Calculated properties

r2SCAN with HSE06 band edges gives Ba vacancy in BaSr3O4 [Cmmm] (in the growth that favours it most) (remark: further charges may be stable) a formation energy with Fermi level in mid gap of 0.39 eV. r2SCAN with HSE06 band edges predicts that a substitutional Dy impurity at the Zr site in Hf3ZrO8 [P-1] (in the growth that favours it most) has a formation energy with Fermi level in mid gap of -0.10 eV. r2SCAN+rVV10 with HSE06 band edges gives a Si vacancy in Si2Se [Cmcm] (site 4c at 0 0.6 0.25, in the growth that favours it most) a formation energy with Fermi level in mid gap of 2.32 eV. r2SCAN+rVV10 with HSE06 band edges predicts that Se on Te's site in Zn2TeSe [Cm] (site 2a at 0.68 0 0.54, in the growth that favours it most) has a formation energy with Fermi level in mid gap of 0.12 eV. r2SCAN with HSE06 band edges gives a P vacancy in GaAl2P3 [Cc] (site 4a at 0.37 0.42 0.13, in the growth that favours it most) (remark: further charges may be stable) a formation energy with Fermi level in mid gap of 3.00 eV. r2SCAN with HSE06 band edges gives a native Mg interstitial in huntite CaMg3(CO3)4 (in the growth that favours it most) (remark: further charges may be stable) a formation energy with Fermi level in mid gap of 4.54 eV. r2SCAN+rVV10 with HSE06 band edges predicts that a substitutional O impurity at the As site in HgInAsSe [R3m] (in the growth that favours it most) has a formation energy with Fermi level in mid gap of 1.17 eV. r2SCAN with HSE06 band edges predicts that a Dy vacancy in B-type Dy2O3 (site 4i at 0.19 0 0.14, in the growth that favours it most) has a formation energy with Fermi level in mid gap of 1.23 eV. r2SCAN with HSE06 band edges gives a substitutional Mg impurity at the Cu site in CuSCN [P63mc] (in equilibrium with the phases into which the crystal would decompose) (remark: further charges may be stable) a formation energy with Fermi level in mid gap of 1.40 eV. r2SCAN with HSE06 band edges predicts that C on O's site in rutile HfO2 [P42/mnm] (in the growth that favours it most) (remark: further charges may be stable) has a formation energy with Fermi level in mid gap of 4.57 eV. r2SCAN with HSE06 band edges predicts that a native Ba interstitial in Ba2Sn [Pnma] (in the growth that favours it most) has a formation energy with Fermi level in mid gap of 1.25 eV. r2SCAN with HSE06 band edges predicts that a substitutional Ge impurity at the P site in CaIn2P2 [P63/mmc] (in the growth that favours it most) has a formation energy with Fermi level in mid gap of -0.03 eV. r2SCAN+rVV10 with HSE06 band edges predicts that a substitutional Li impurity at the Zn site in CdZn3Se4 [P-4m2] (site 2f at 0.5 0.5 0.26, in the growth that favours it most) has a formation energy with Fermi level in mid gap of 0.05 eV. r2SCAN with HSE06 band edges predicts that a substitutional Cl impurity at the O site in KTP-type RbTiO(PO4) (site 4a at 0.22 0.55 0.68, in the growth that favours it most) has a formation energy with Fermi level in mid gap of -0.10 eV. r2SCAN with HSE06 band edges predicts that a substitutional Sb impurity at the Ge site in kesterite-type Cu2ZnGeS4 (in the growth that favours it most) has a formation energy with Fermi level in mid gap of 1.28 eV. r2SCAN with HSE06 band edges predicts that Mo vacancy in Mg3MoN4 [Pmn21] (in equilibrium with the phases into which the crystal would decompose) (remark: further charges may be stable) has a formation energy with Fermi level in mid gap of 6.90 eV. r2SCAN+rVV10 with HSE06 band edges predicts that a substitutional La impurity at the Hg site in MgHgTe2 [I-42d] (in the growth that favours it most) has a formation energy with Fermi level in mid gap of 1.47 eV. r2SCAN+rVV10 with HSE06 band edges predicts that a Cl vacancy in TbAl3Cl12 [P3112] (site 6c at 0.01 0.18 0.51, in the growth that favours it most) has a formation energy with Fermi level in mid gap of 0.96 eV. r2SCAN with HSE06 band edges gives an Ag vacancy in AgCd2GaS4 [I-42m] (in the growth that favours it most) (remark: further charges may be stable) a formation energy with Fermi level in mid gap of 0.45 eV. r2SCAN with HSE06 band edges predicts that a substitutional N impurity at the Se site in Cu2GaAlSe4 [I-42m] (in the growth that favours it most) (remark: further charges may be stable) has a formation energy with Fermi level in mid gap of 2.22 eV. r2SCAN with HSE06 band edges gives Ge on As's site in As2O5 [P41212] (site 4a at 0.1 0.1 0, in equilibrium with the phases into which the crystal would decompose) a formation energy with Fermi level in mid gap of 1.47 eV. r2SCAN with HSE06 band edges gives a native N interstitial in Ga3AlN4 [Pm] (in the growth that favours it most) (remark: further charges may be stable) a formation energy with Fermi level in mid gap of 5.45 eV. r2SCAN with HSE06 band edges gives a substitutional Se impurity at the Br site in K2(OH)Br [P21/m] (in the growth that favours it most) a formation energy with Fermi level in mid gap of 0.85 eV. r2SCAN+rVV10 with HSE06 band edges gives a Ga vacancy in Sr2GaAlSe5 [Cmc21] (in the growth that favours it most) (remark: further charges may be stable) a formation energy with Fermi level in mid gap of 1.17 eV. r2SCAN with HSE06 band edges predicts that a native W interstitial in Sr3WN4 [Pmn21] (in the growth that favours it most) (remark: further charges may be stable) has a formation energy with Fermi level in mid gap of 5.57 eV. r2SCAN with HSE06 band edges predicts that a substitutional Ce impurity at the Sr site in Sr2CuO2Br [R-3m] (in the growth that favours it most) has a formation energy with Fermi level in mid gap of 2.42 eV. r2SCAN with HSE06 band edges predicts that a H interstitial in Cu4Zr7S16 [R3m] (in the growth that favours it most) has a formation energy with Fermi level in mid gap of 0.47 eV. r2SCAN with HSE06 band edges gives a substitutional O impurity at the F site in SrCaF4 [R-3m] (site 6c at 0 0 0.38, in the growth that favours it most) a formation energy with Fermi level in mid gap of 1.21 eV. r2SCAN with HSE06 band edges gives a native Se interstitial in MgZn3Se4 [P-43m] (in the growth that favours it most) (remark: further charges may be stable) a formation energy with Fermi level in mid gap of 2.00 eV. r2SCAN with HSE06 band edges predicts that an O vacancy in ZrGe2O6 [C2/c] (site 8f at 0.13 0.49 0.95, in the growth that favours it most) has a formation energy with Fermi level in mid gap of 0.47 eV. r2SCAN with HSE06 band edges gives a H interstitial in stannite-type Cu2ZnSnSe4 (in the growth that favours it most) a formation energy with Fermi level in mid gap of 1.49 eV. r2SCAN+rVV10 with HSE06 band edges gives a Te vacancy in BiSbTe3 [P2/m] (site 2n at 0.28 0.5 0.36, in the growth that favours it most) (remark: further charges may be stable) a formation energy with Fermi level in mid gap of 1.45 eV.